DFT results

According to HISS, the orthorhombic PtPd8Sn2(001) surface (space group #71) (5.9 Å film) (remark: doubtful) has an average DOS within approximately ±0.2 eV of the Fermi level of 0.416 states/eV per atom.
At the HSE03+SOC level, trigonal CoPdSn2 (space group #164) shows an average DOS within approximately ±0.2 eV of the Fermi level of 0.434 states/eV per atom and an average Fermi velocity of 8.209 10⁵ m/s.